r²SCAN+U gives Ba2Ti2F11 in P3221 a ΔEf of -3.88 eV atom⁻¹.

r²SCAN gives RuRb₄H₆ in R3̄c, rhombohedral a ΔEf of -0.24 eV atom⁻¹.

r²SCAN+U predicts that NiLiPO₄ in Cmcm, orthorhombic has a ΔEf of -2.26 eV atom⁻¹.

r²SCAN predicts that IrTi₅ in P4/mmm, tetragonal has a ΔEf of -0.34 eV atom⁻¹.

r²SCAN+U gives Ti₆Fe₆Zn₁₁O₃₂ in R3, rhombohedral a ΔEf of -2.19 eV atom⁻¹.

GGA-PBEsol gives Zn₂CdSeTe₂ in Imm2, orthorhombic a ΔEf of -0.47 eV atom⁻¹.

GGA-PBEsol predicts that D024 Pt₃Zr in P6₃/mmc, hexagonal has a ΔEf of -1.07 eV atom⁻¹. As measured, it has a formation enthalpy of -552 kJ/mol (298 K).

MS2 predicts that ZnMo₂ in P3̄m1, trigonal has a ΔEf of 0.07 eV atom⁻¹.